First-principles data

| compound | symmetry | functional | remark | magnetic moment [Bohr magnetons per atom] |
|---|---|---|---|---|
| lithium rhodium nitride (Li2RhN) | P-3m1, #164 | r2SCAN | - | 0.00 |
| Ba-Tl-Bi compound Ba2TlBi | Amm2, #38 | r2SCAN | - | 0.00 |
| AuTe2Br | Cmcm, #63 | r2SCAN+rVV10 | - | 0.00 |
| HgPdO2 | C2/m | r2SCAN | - | 0.00 |
| TiNF | P4/nmm | r2SCAN+D4 | - | 0.00 |
| AlTaO4 | I41md | r2SCAN | - | 0.00 |
| yttrium bismuth oxide (Y2Bi4O9) | C222, #21 | HSE06 | - | 0.00 |
| Cs4I3Cl | P4/mmm, #123 | r2SCAN+rVV10 | - | 0.00 |
| gadolinium molybdenum oxide (Gd2MoO5) | C2/m, #12 | PBE | - | 0.00 |
| zinc-blende CoO | F-43m | r2SCAN+rVV10 | - | 0.00 |
| rubidium palladium hydride (RbPdH2) | P4/mmm, #123 | r2SCAN+rVV10 | - | 0.00 |
| Cs2AgMnF6 | I4/mmm | r2SCAN+U | - | 0.40 |
| strontium calcium rhodium oxide (Sr2CaRhO6) | P21/c, #14 | r2SCAN | - | 0.00 |
| tantalum manganese boride (TaMn2B) | Fm-3m, #225 | r2SCAN | - | 0.50 |
| V2SSe3 | P3m1 | PBE+D3(BJ) | - | 0.28 |
| CdAsO2F | P4/nmm, #129 | r2SCAN | - | 0.00 |
| Rh-Pb compound RhPb2 | I4/mmm, #139 | r2SCAN+rVV10 | - | 0.13 |
| KMoF4 | C2/m | r2SCAN | - | 0.00 |
| BeB2C2 | P3m1, #156 | r2SCAN | - | 0.00 |
| NaCdSb | Pnma | HSE06+D3 | - | 0.00 |
| WO2Cl2 (tungstyl chloride) | Imm2, #44 | r2SCAN+D4 | - | 0.00 |
| cesium sodium rhodium hydride (CsNaRhH5) | Pma2, #28 | r2SCAN | - | 0.00 |
| Nb-Zn-Ga compound NbZnGa2 | P4/mmm, #123 | r2SCAN | - | 0.00 |
| T′-samarium copper oxide | - | r2SCAN | 4f moments left out | 0.00 |